compound  symmetry  method  remark  result
FeMn3Mo2  R-3m, No. 166  r2SCAN  doubtful  volume of the unit cell (hexagonal axes, 18 atoms) 222.6 Å³
VSr2O3  C2/m, No. 12  PBEsol  -  volume of the unit cell (Z = 2) 163.6 Å³
InScNa2Br6  R3, No. 146  PET-MAD-S 1.6 (machine-learned potential)  -  volume of the unit cell (hexagonal axes) 950.3 Å³; number of atoms in the cell 30
Na2Cr2CP2  I4/mmm  r2SCAN+rVV10  -  volume of the unit cell 219.9 Å³; number of formula units Z 2; volume per atom 15.71 Å³
C4H8N10O6  P21/c, No. 14  r2SCAN+rVV10  -  volume of the unit cell 509.0 Å³; number of atoms in the cell 56
Ba16SbO15  Fmmm, No. 69  r2SCAN0  -  volume of the unit cell 2877 Å³; number of formula units Z 4; volume per atom 22.48 Å³
MgCdPd3Si  R3m  WC  -  volume of the unit cell (hexagonal axes, 18 atoms) 288.5 Å³; volume per atom 16.03 Å³
Cu2ZnCdV2O8  C2/m  PET-MAD-S 1.6 (machine-learned potential)  -  volume of the unit cell 326.5 Å³; number of atoms in the cell 28
Nb3TiS8  R3m, No. 160  rVV10  -  volume of the unit cell (hexagonal axes, 36 atoms) 719.7 Å³
GaSe  Pa-3  vdW-DF-cx  -  volume of the unit cell (Z = 8) 361.3 Å³
ordered Cd0.5Hg0.5O  P4/mmm, No. 123  PBE  -  volume of the unit cell (4 atoms) 57.85 Å³
AlSc  P4, No. 75  r2SCAN  -  volume of the unit cell (52 atoms) 1005 Å³
FeCrP  Pnma, No. 62  r2SCAN  -  volume of the unit cell (Z = 4) 137.4 Å³
NiCuMn2Se4  P-42m, No. 111  r2SCAN  doubtful  volume of the unit cell 190.9 Å³; number of formula units Z 1; volume per atom 23.86 Å³
Al2NiRu  P4/mmm, No. 123  PBE  -  volume of the unit cell (Z = 1) 51.63 Å³; volume per atom 12.91 Å³
In3Na2KI6  C2/m, No. 12  r2SCAN+rVV10  -  volume of the unit cell (Z = 2) 932.6 Å³
NaMgHgSb  F-43m  PET-OMAD-S (machine-learned potential)  -  volume of the unit cell (16 atoms) 374.2 Å³; volume per atom 23.39 Å³
CuFeSb  P4/nmm, No. 129  r2SCAN  -  volume of the unit cell 95.64 Å³; number of formula units Z 2; volume per atom 15.94 Å³
PdTi4Hf2Sb  Pm, No. 6  r2SCAN  -  volume of the unit cell (Z = 1) 144.8 Å³; volume per atom 18.10 Å³
Al2TiSr3O9  P-3m1, No. 164  MACE-MPA-0 (machine-learned potential)  -  volume of the unit cell 174.9 Å³; number of atoms in the cell 15
CsBiO2  C2/c  r2SCAN+rVV10  -  volume of the unit cell (Z = 4) 374.7 Å³
RbLaS2  R-3m  r2SCAN+rVV10  -  volume of the unit cell (hexagonal axes, 12 atoms) 364.2 Å³; volume per atom 30.35 Å³
VPbNAs  P3m1, No. 156  PET-OMat-S (machine-learned potential)  -  volume of the unit cell (Z = 1) 76.11 Å³
Pt7Rh  Fm-3m, No. 225  r2SCAN  -  volume of the unit cell 484.5 Å³; number of atoms in the cell 32; volume per atom 15.14 Å³
In5Rh6Sc  Cmmm, No. 65  r2SCAN  -  volume of the unit cell 393.8 Å³; number of formula units Z 2
InO2H  Pnnm, No. 58  r2SCAN  -  volume of the unit cell (8 atoms) 78.32 Å³
SnIn4Te5  I4/mmm, No. 139  MACE-MPA-0 (machine-learned potential)  -  volume of the unit cell 631.1 Å³; number of atoms in the cell 20
ZnIr4Nb3  P4/mmm, No. 123  PBEsol  -  volume of the unit cell (Z = 1) 120.6 Å³
Au4Yb  I4/m, No. 87  PBE  -  volume of the unit cell (10 atoms) 196.1 Å³; volume per atom 19.61 Å³
VMoCr2N4  P3m1, No. 156  PBEsol  -  volume of the unit cell (Z = 1) 68.16 Å³
ordered InSe0.5S0.5  R3m, No. 160  LDA  -  volume of the unit cell (hexagonal axes) 317.2 Å³; number of atoms in the cell 12
TaPt7  Fm-3m  PBEsol  -  volume of the unit cell (Z = 4) 487.5 Å³